compound & symmetry & method & refractive index for light polarized along the a axis & refractive index for polarisation parallel to the b-axis & n (E ∥ c) \\
\hline
Si2(CN2)N2 & Aea2, No. 41 & r2SCAN & 1.682 & 2.084 & 1.689 \\